ordered MgSe$_{0.2}$S$_{0.8}$ in No. 139 was studied in Kwant, on bands from HSE06 with spin-orbit coupling (remark: or less, for an indirect gap, without phonons), where its tunnel diode peak current density J$_{P}$ equals -6 log₁₀ of A/cm² and its J$_{tunnel}$ at 0.3 V reverse bias equals -6 log₁₀ of A/cm².